First-principles data

r2SCAN+U run on Ba3PaV2O9 in No. 8 finished: cell volume = 419.7 Å³, number of formula units Z = 2, volume per atom = 13.99 Å³
r²SCAN run on SrSc2HfO6 in P-6m2 finished: cell volume = 141.9 Å³, number of atoms in the cell = 10
GGA-PBEsol run on Cd2Hg3S2Te3 in No. 160 finished: cell volume (hexagonal axes) = 912.6 Å³, number of atoms in the cell = 30, volume per atom = 30.42 Å³
MACE-MPA-0 (machine-learned potential) run on TaIrCo2 in No. 123 finished: cell volume = 52.94 Å³, number of atoms in the cell = 4, volume per atom = 13.23 Å³
GGA-PBE run on TiZrO4 in No. 119 finished: cell volume = 157.6 Å³, number of atoms in the cell = 12
r²SCAN run on Ni4IrGa5 in No. 123 finished: cell volume = 123.3 Å³, number of formula units Z = 1
CAM-B3LYP run on ZnGaSbS in No. 160 finished: cell volume (hexagonal axes, Z = 3) = 295.0 Å³
MS0 run on C15 TaCo2 in Fd-3m finished: cell volume = 303.6 Å³, number of atoms in the cell = 24, volume per atom = 12.65 Å³
r²SCAN run on D022 NbPd3 in I4/mmm finished: cell volume = 122.2 Å³, number of formula units Z = 2, volume per atom = 15.27 Å³
HSE run on MgHgZn8Se6Te4 in No. 5 finished: cell volume = 1052 Å³, number of atoms in the cell = 40
r²SCAN run on Ag7Co3 in No. 12 finished: cell volume (Z = 2) = 310.0 Å³
MS2 run on tetragonal CsPb2Br5 in No. 140 finished: cell volume = 1120 Å³, number of atoms in the cell = 32, volume per atom = 34.99 Å³